Formula & Symmetry & Functional & Remark & Result \\
\hline
monoclinic Sr$_{2}$RhZn & P2$_{1}$/m & DFT-r2SCAN & - & volume of the conventional unit cell 226.2 Å³; number of formula units Z 2 \\
Zr2VSb & P4/mmm & DFT-r2SCAN & - & volume of the conventional unit cell (Z = 1) 80.44 Å³; volume per atom 20.11 Å³ \\
rhombohedral B$_{2}$TeS$_{2}$ & R$\bar{3}$m & r²SCAN+rVV10 & - & volume of the conventional unit cell (hexagonal axes, 15 atoms) 268.2 Å³ \\
tetragonal VPt$_{5}$ & P4/mmm & MACE-MPA-0 (machine-learned potential) & - & volume of the conventional unit cell 91.68 Å³; number of atoms in the cell 6 \\
Fe12Co9Ge2C6 & Fm-3m & DFT-PBEsol & - & volume of the conventional unit cell (116 atoms) 1054 Å³; volume per atom 9.090 Å³ \\
Li2NiPbO4 & P2/m & DFT-r2SCAN & - & volume of the conventional unit cell (8 atoms) 82.86 Å³ \\
monoclinic Sn$_{5}$S$_{2}$Te$_{3}$ & Cm & DFT-r2SCAN & - & volume of the conventional unit cell 599.8 Å³; number of formula units Z 2; volume per atom 29.99 Å³ \\
orthorhombic Sc$_{6}$CuAl$_{5}$ & Cmmm & DFT-r2SCAN & - & volume of the conventional unit cell 454.6 Å³; number of formula units Z 2 \\
trigonal Al$_{4}$B$_{2}$P$_{5}$Sb & P3m1 & DFT-r2SCAN & - & volume of the conventional unit cell (12 atoms) 223.9 Å³ \\
Ir4PdNiSi4 & C2/m, No. 12 & DFT-HSE06 & - & volume of the conventional unit cell 275.3 Å³; number of formula units Z 2 \\
BaIr & P63/mmc & r²SCAN+rVV10 & - & volume of the conventional unit cell (8 atoms) 284.3 Å³ \\
cubic ordered Zr$_{0.25}$Ti$_{0.75}$N & Pm$\bar{3}$m & DFT-PBEsol & - & volume of the conventional unit cell (8 atoms) 80.38 Å³; volume per atom 10.05 Å³ \\
triclinic HfZr$_{3}$S$_{8}$ & P1 & CHGNet 0.3.0 (machine-learned potential) & - & volume of the conventional unit cell 247.6 Å³; number of formula units Z 1; volume per atom 20.63 Å³ \\
Ni3Ag3O4 & R-3m & DFT-HSE06 & doubtful: the cell isn't fully relaxed & volume of the conventional unit cell (hexagonal axes) 489.6 Å³; number of formula units Z 3 \\
Mg2CdFeSb8O24 & Pmmm & r²SCAN+U & - & volume of the conventional unit cell 416.2 Å³; number of atoms in the cell 36; volume per atom 11.56 Å³ \\
pyrochlore Ho$_{2}$Ge$_{2}$O$_{7}$ & - & DFT-r2SCAN & - & volume of the conventional unit cell 963.6 Å³; number of atoms in the cell 88 \\
hexagonal Ti$_{3}$Si$_{3}$N$_{8}$ & P$\bar{6}$ & PET-OMat-S+D3(BJ) (machine-learned potential) & - & volume of the conventional unit cell (Z = 1) 169.2 Å³ \\
rock-salt HfN & Fm-3m & DFT-r2SCAN & - & volume of the conventional unit cell (Z = 4) 92.66 Å³; volume per atom 11.58 Å³ \\
tetragonal ordered Ge$_{0.125}$Si$_{0.875}$ & P$\bar{4}$m2 & DFT (LDA) & - & volume of the conventional unit cell 160.3 Å³; number of atoms in the cell 8 \\
monoclinic HgZn$_{3}$S$_{4}$ & Cm & DFT-HSE06 & - & volume of the conventional unit cell 342.0 Å³; number of formula units Z 2 \\
tetragonal Li$_{2}$TlPO$_{4}$ & I$\bar{4}$2m & PET-MAD-S 1.6 (machine-learned potential) & - & volume of the conventional unit cell (Z = 2) 198.6 Å³; volume per atom 12.42 Å³ \\
orthorhombic Ba$_{5}$O$_{4}$Te & Immm & DFT-r2SCAN & - & volume of the conventional unit cell 514.6 Å³; number of atoms in the cell 20; volume per atom 25.73 Å³ \\
Mg2SiO4 & I-42d & PET-OMat-S (machine-learned potential) & - & volume of the conventional unit cell 325.6 Å³; number of atoms in the cell 28; volume per atom 11.63 Å³ \\
monoclinic ZrNbWN$_{5}$ & P2$_{1}$/c & DFT-r2SCAN & - & volume of the conventional unit cell 421.8 Å³; number of atoms in the cell 32 \\
monoclinic AsTeI & C2/m & r²SCAN+rVV10 & - & volume of the conventional unit cell (Z = 4) 383.5 Å³ \\
orthorhombic Hf$_{3}$WCo$_{2}$Ge$_{3}$ & Amm2 & DFT-HSE06 & - & volume of the conventional unit cell 281.2 Å³; number of formula units Z 2 \\
CuAu3S2 & P-1 & DFT-r2SCAN & - & volume of the conventional unit cell 539.5 Å³; number of atoms in the cell 24 \\
rhombohedral MgGe$_{3}$S$_{2}$Se$_{2}$ & R$\bar{3}$m & DFT-HSE06 & - & volume of the conventional unit cell (hexagonal axes) 493.9 Å³; number of atoms in the cell 24; volume per atom 20.58 Å³ \\
monoclinic ordered Sc$_{0.5}$In$_{0.5}$N & C2/m & DFT-PBEsol & - & volume of the conventional unit cell (16 atoms) 190.2 Å³ \\
hexagonal NbAu$_{2}$ & P6/mmm & PET-OMAD-S (machine-learned potential) & - & volume of the conventional unit cell 50.36 Å³; number of atoms in the cell 3 \\
Mn2GeI6 & P-31m & r²SCAN+rVV10 & not the ground state & volume of the conventional unit cell 307.7 Å³; number of atoms in the cell 9 \\
In4Ga3PAs6 & R3m & PET-OMat-S (machine-learned potential) & - & volume of the conventional unit cell (hexagonal axes, Z = 3) 1122 Å³ \\